formula & symmetry & case & theory & result \\
\hline
hexagonal Ba₃Cr₂WO₉ & #194 & - & r2SCAN+U & magnitude of the Cr spin magnetic moment with spin-orbit coupling 2.33 μB \\
orthorhombic BaCaGa₄O₈ & #44 & V_Ga defect & r2SCAN with HSE06 band edges & (−/2−) charge transition level above the VBM 2.84 eV; (−/2−) charge transition level below the CBM 2.08 eV; (2−/3−) charge transition level above the VBM 3.16 eV; (2−/3−) charge transition level below the CBM 1.76 eV \\
Te2O3F2 & P-1 & +2% biaxial strain in the (001) plane & PET-MAD-S 1.6+D3(BJ) (machine-learned potential) & average volume per atom 15 Å^3/atom \\
Pd₂Au₃In₂ & - & thin film exposing the (100) face, around 9 Å in thickness, indices relative to the ordered structure's axes, outermost Pd exchanged for Cu & r2SCAN & calculated electronic band gap 0.0 eV \\
cubic HfCuSn & #216 & - & vdW-DF3-opt1 & average volume per atom 19 Å^3/atom \\
hexagonal RaCdOSe & #186 & - & r2SCAN+rVV10 & 4d orbital population per Cd atom (occupied states) 10; mean energy of the filled cadmium 4d states measured from the valence band edge -7.28 eV; 2p orbital population per O atom (occupied states) 5.4; mean energy of the filled oxygen 2p states measured from the valence band edge -0.95 eV; 4p orbital population per Se atom (occupied states) 5.2; mean energy of the filled selenium 4p states measured from the valence band edge -1.55 eV \\
Te₃SeO₈(001) (P-1)/KCuO₂(010) (Cmcm) & - & - & r2SCAN+rVV10 & work of separation 0.240 J/m2; shortest interatomic distance across the interface 2.57 Å; potential step due to the interface dipole 0.732 eV \\
cubic magnesium telluride & #225 & +1.5% biaxial strain parallel to (001) & PBEsol & strain energy per atom 3.475 meV/atom; average in-plane normal stress (+ tensile, − compressive) 1.529 GPa \\
MnC6H2O4N2·2H2O & P-1 & - & r2SCAN+rVV10 & E_above_hull 161 meV/atom; cohesive energy per atom 5.06 eV/atom; ρ_calc 2.17 g cm⁻³ \\
monoclinic scandium dioxide & #12 & -1.2% biaxial strain parallel to (001) & HSE06 & largest O–ligand distance in the first coordination shell 2.145 Å; strain component in the direction normal to (001) 1.170 % \\
MgHfPd2Cu2Al2 & P-4m2 & - & r2SCAN & ε2^inter(0.5 eV) 75; ε2^inter(0.75 eV) 45; ε2^inter(1 eV) 22; ε2^inter(1.25 eV) 22; ε2^inter(1.5 eV) 26; ε2^inter(2 eV) 15 \\
trigonal RbMgAsI₆ & #149 & - & r2SCAN shifted to the HSE06 gap+SOC & ordinary refractive index at 589 nm 2.54; index of refraction for c-polarized light (589 nm) 2.41 \\